DFT results

Compound; Space group; Functional; Result; experiment
MnS; R-3m; r2SCAN+rVV10; bulk modulus 33 GPa; MnS (alabandite, Fm-3m): bulk modulus 72 GPa (powder, isothermal, static compression)
MgCd2PuO6; R3; r2SCAN+U; formation energy -2.16 eV/atom; -
WCoP; Pnma; DFT (r2SCAN); "field gradient Vzz (P) -2.51 ×10²¹ V/m²; field gradient's asymmetry (P) 0.93"; -
Nb3Mn8Zn; Cm; DFT (r2SCAN); "shear modulus 81.7 GPa; Young's modulus 187 GPa; Poisson ratio 0.15; density 7.54 g/cm³; hydrostatic bulk modulus 87.7 GPa; universal anisotropy index 0.13"; -